DFT results

With r2SCAN+rVV10, we obtain for Imm2 copper germanium telluride (010)/F-43m aluminum antimonide (100), lattice match 2 a closest atomic contact across the interface of 2.58 angstrom and an interfacial dipole energy of -0.203 eV.
Calculations on I41md NbP(103) on R-3m GeSb2Te4(0001) with r2SCAN+rVV10 yield a closest atomic contact across the interface of 2.94 angstrom and an interfacial dipole energy of 0.62 eV.
With r2SCAN+rVV10, we obtain for P63/mmc Ti3Al(10-10) on P63mc MgTe(10-10) a closest atomic contact across the interface of 2.61 angstrom and an interfacial dipole energy of -1.01 eV.
Calculations on Fm-3m LuS(100) on Fm-3m CdF2(111) with r2SCAN+rVV10 yield a closest atomic contact across the interface of 2.01 angstrom and an interfacial dipole energy of -2.08 eV.
With r2SCAN+rVV10, we obtain for I-42d silver indium telluride (001)/P-4m2 InGaSb2(001) [zincblende (100)], lattice match 4 a minimum atom–atom separation across the interface of 2.69 angstrom.
With r2SCAN+rVV10, we obtain for Ia-3 indium oxide (100)/Pnna GeAsSe(001) a closest atomic contact across the interface of 1.80 angstrom.
Calculations on Pnma dicobalt silicide (001)/P-31m barium antimonate (11-20) with r2SCAN+rVV10 yield a closest atomic contact across the interface of 1.64 angstrom and an interfacial dipole energy of 0.34 eV.
With r2SCAN+rVV10, we obtain for Cmcm tantalum monoboride (001)/Fm-3m zirconia(111) a closest atomic contact across the interface of 2.03 angstrom and an interfacial dipole energy of 0.06 eV.
Calculations on P63/mmc ZrNi3(0001)/P21/m hafnium triselenide (001) with r2SCAN+rVV10 yield a closest atomic contact across the interface of 2.32 angstrom and an interfacial dipole energy of -0.12 eV.
Calculations on Fd-3m LaNi2(100)/Fd-3m zinc thioaluminate (100) with r2SCAN+rVV10 yield a closest atomic contact across the interface of 2.38 angstrom and an interfacial dipole energy of -2.03 eV.
Calculations on Fd-3m YRh2(100)/Pnma calcium stannate (100) with r2SCAN+rVV10 yield a closest atomic contact across the interface of 2.12 angstrom and an interfacial dipole energy of -1.49 eV.
Calculations on P63/mmc nickel antimonide (0001)/Fm-3m gold(111), lattice match 2 with r2SCAN+rVV10 yield a closest atomic contact across the interface of 2.42 angstrom and an interfacial contact potential of -0.748 eV.
With r2SCAN+rVV10, we obtain for Fm-3m indium monotelluride (111)/R-3m bismuth telluride (0001) a closest atomic contact across the interface of 3.26 angstrom.
With r2SCAN+rVV10, we obtain for P6/mmm LaZn5(0001)/R-3c iron borate (0001) a closest atomic contact across the interface of 1.99 angstrom and an interfacial dipole energy of -1.50 eV.
With r2SCAN+rVV10, we obtain for Fm-3m Al(100) on P4/nmm BaHCl(001) a closest atomic contact across the interface of 2.82 angstrom and an interfacial dipole energy of 0.23 eV.
Calculations on I4/mcm Ta2B(001) on Pm-3m SrZrO3(100) with r2SCAN+rVV10 yield a closest atomic contact across the interface of 2.12 angstrom and an interfacial dipole energy of 2.50 eV.